* In3Nb12Sn (space group #47): r²SCAN average Bader volume per Nb atom 17.9 Å3, average Bader volume per In atom 20.7 Å3, average Bader volume per Sn atom 22.3 Å3
* Se8Sn4Sr (space group #166): r2SCAN+rVV10 CIELAB lightness L* 59, a* coordinate in CIELAB color space -1, CIE b* -4, C*ab 4
* GeTe2 (space group I-42d), (100) surface, ending in half a plane of Te over Ge: r2SCAN+rVV10 surface energy σ 0.4 J/m^2
* yttrium(III) telluride (space group #148): r2SCAN+rVV10 shifted to the HSE06 gap no(589 nm) 3.45, refractive index for 589 nm light polarised parallel to the c-axis 3.60
* Y2Cu2Sn3 (space group Cmcm): r²SCAN unscreened plasma energy of the conduction electrons 2.79 eV, lowest principal unscreened plasma frequency 1.94 eV, lowest plasmon excitation energy 13.87 eV, total solar absorptance of an opaque surface 46 %, visible light transmittance of a 10 nm film 21 %, spectral extent of optical hyperbolicity 0.00 eV
* AsCNaO7Sn (space group #4), 119Sn nuclear gamma resonance (NGR) spectrum: r²SCAN δ(Sn) relative to CaSnO3 or SnO2 0.02 mm/s, tin quadrupole splitting Δ 0.44 mm/s, EFG tensor eigenvalue Vzz for Sn -4.92 ×10²¹ V/m², (Vxx − Vyy)/Vzz at the Sn site 0.74
* BaGe2Rh2(101) (space group #139), outermost layer Ge, subsurface Rh: r²SCAN Ge surface-atom displacement along the outward normal, referenced to the slab center -0.03 Å
* CaO6SeV (space group #163): HSE max. abs. magnetic moment per V atom (within atomic spheres) 0.77 μB
* GaRhSe3 (space group Pnma): r2SCAN+rVV10 vibrational free energy F_vib at T = 50 K 32 meV/atom, vibrational free energy F_vib at T = 100 K 28 meV/atom, vibrational free energy F_vib at T = 200 K 10 meV/atom, vibrational free energy F_vib at T = 298 K -19 meV/atom, vibrational free energy F_vib at T = 600 K -151 meV/atom, vibrational free energy F_vib at T = 1000 K -385 meV/atom
* Au3GaSb (space group #11): r²SCAN average volume per atom 23 Å³/atom
* CrNaO6Pu (space group #15): r2SCAN+U magnitude of the Cr quadrupole coupling constant 11.8 MHz, position of the highest-frequency peak in the chromium NQR spectrum 6.26 MHz
* Fe2KSe3 (space group #63): r²SCAN pressure derivative of the band gap -69.2 meV/GPa, calculated ∂Eg/∂(ln V) 1.27 eV, calculated direct-gap volume deformation potential aV 1.23 eV, d(log moment)/d(log volume) 0.19, bulk modulus under hydrostatic loading 18.3 GPa
* LiGa(110) on a monoclinic Al2O3(100) substrate: r2SCAN+rVV10 (remark: this method failed a lab check: work of separation) interface separation energy 0.462 J/m^2
* Ca3LiO6Os(01-12) (space group #167), outermost layer half a layer of LiCa, subsurface O: r²SCAN surface energy σ 1.2 J/m^2
* LaMg5Ni2 (space group #71): r²SCAN DOS(EF) 0.63 per eV per atom
* ordered Mg0.6Zn0.4S (space group #119): HSE calculated band gap 3.9 eV
* SrLaFeTiO6 (space group F-43m): HSE calculated band gap 3.4 eV
* half-Heusler MgCuBi (space group F-43m): r²SCAN Drude plasma frequency 3.3 eV, rms Fermi velocity 0.77 ×10⁶ m/s, N(EF) for both spins 0.15 per eV per atom, λep 0.17, electron-phonon coupling parameter for transport 0.16, phonon energy at 50% of the integrated transport EPC strength λtr 10 meV
* F5SrY (space group #15): r²SCAN (remark: without LO-TO splitting) ω_max(Γ) 466 cm^-1
* Au2InAlSe4 (space group I-4): r2SCAN+rVV10 density of states at the Fermi energy including spin-orbit interaction 0.004 per eV per atom
* Cu4Hf2ScSi4 (space group #71): r²SCAN 450 nm reflectance 50 %, 550 nm reflectance 49 %, 633 nm reflectance 51 %, 650 nm reflectance 51 %
* Mo2Ta8W (space group #12): r²SCAN calculated Eg (with SOC) 0.00 eV
* Ag2MnO4Zn (space group #10): HSE max. abs. magnetic moment per Mn atom (within atomic spheres) 2.71 μB
* Mn4Pt15Zr (space group #123): r²SCAN EFG tensor eigenvalue Vzz for Zr -0.69 ×10²¹ V/m², (Vxx − Vyy)/Vzz at the Zr site 0.00, magnitude of the Zr quadrupole coupling constant 2.92 MHz, position of the highest-frequency peak in the zirconium NQR spectrum 0.876 MHz
* AgAu5Mg6 (space group #65): r²SCAN mean Bader charge on magnesium atoms 1.61 e, mean Bader charge on silver atoms -1.01 e, mean Bader charge on gold atoms -1.73 e
* AlCrRuV (space group #216): r²SCAN mean Bader charge on vanadium atoms 0.90 e, mean Bader charge on chromium atoms 0.07 e, mean Bader charge on ruthenium atoms -2.49 e, mean Bader charge on aluminum atoms 1.52 e
* Ca2SiZn (space group #11): r²SCAN EFG tensor eigenvalue Vzz for Zn 12.1 ×10²¹ V/m², (Vxx − Vyy)/Vzz at the Zn site 0.13, magnitude of the Zn quadrupole coupling constant 35.7 MHz, position of the highest-frequency peak in the zinc NQR spectrum 10.7 MHz, EFG tensor eigenvalue Vzz for Si -0.26 ×10²¹ V/m², (Vxx − Vyy)/Vzz at the Si site 0.20
* CrSe3Sn (space group #148): r2SCAN+rVV10 elastic constant C11 117 GPa, elastic constant C12 35.5 GPa, elastic constant C13 17.8 GPa, elastic constant C33 36.4 GPa, elastic constant C44 7.5 GPa, elastic constant C14 -0.1 GPa
* BaGaMg (space group #62): r²SCAN absorption cross section per unit volume of a small sphere in water from 400 to 700 nm 16 μm²/μm³, absorption cross section per unit volume of a small sphere in water from 700 to 1350 nm 6.9 μm²/μm³
* CrMn5Ru2 (space group #5): r²SCAN chromium 3d occupation number per atom 5.0, occupied Cr 3d band center relative to the Fermi level -2.35 eV, manganese 3d occupation number per atom 5.6, occupied Mn 3d band center relative to the Fermi level -3.13 eV, ruthenium 4d occupation number per atom 7.6, occupied Ru 4d band center relative to the Fermi level -2.39 eV
* YFe3 (space group P63/mmc): r²SCAN average Bader volume per Y atom 15.2 Å3, average Bader volume per Fe atom 16.0 Å3
* Au2CaCuIn3Y2 (space group #38): r²SCAN yttrium 4d occupation number per atom 2.1, occupied Y 4d band center relative to the Fermi level -2.42 eV, copper 3d occupation number per atom 9.7, occupied Cu 3d band center relative to the Fermi level -3.33 eV, gold 5d occupation number per atom 9.6, occupied Au 5d band center relative to the Fermi level -5.05 eV